Calculated properties

When Ru4NbZr3B8 [Pm] is calculated with r²SCAN, harmonic, the r2SCAN first phonon gap ω_top/ω_bottom (no gap = 1) is 1.63, the zero-point energy (ZPE) calculated with r2SCAN is 71.5 meV per atom and the r2SCAN vibrational entropy at 298 K is 294 J/(mol K).
When Ca3SiO5 [P63mc] is calculated with r²SCAN, harmonic, the r2SCAN first phonon gap ω_top/ω_bottom (no gap = 1) is 1.41, the zero-point energy (ZPE) calculated with r2SCAN is 71.5 meV per atom and the r2SCAN vibrational entropy at 298 K is 165.6 J/(mol K). Experiment gives Ca3SiO5 (phase not stated) a standard entropy of 169 J/(mol K) (298 K).
We ran r²SCAN, harmonic on NiNb3Si3 [C2/m] and found that its r2SCAN first phonon gap ω_top/ω_bottom (no gap = 1) is 1.19, its zero-point energy (ZPE) calculated with r2SCAN is 48.7 meV per atom and its r2SCAN vibrational entropy at 298 K is 165.2 J/(mol K).
We ran r²SCAN, harmonic on Al2TeO6 [Pnma] and found that its r2SCAN first phonon gap ω_top/ω_bottom (no gap = 1) is 1, its zero-point energy (ZPE) calculated with r2SCAN is 88.5 meV per atom and its r2SCAN vibrational entropy at 298 K is 108.0 J/(mol K).